First-principles data

We ran r2SCAN on the (001) surface of IrPt3Si2 [Pmmm] and found that its surface energy per unit area is 1.8 J m⁻².
When the (010) surface of CdZn2S3 [Cc] is calculated with r2SCAN, the surface energy per unit area is 0.5 J m⁻².
We ran r2SCAN on the Y<sub>2</sub>VMnC<sub>3</sub>(10-1) surface [C2/m] and found that its surface energy per unit area is 1.9 J m⁻².
We ran r2SCAN on the LiCaO(001) surface [P4/nmm] and found that its surface energy per unit area is 0.5 J m⁻².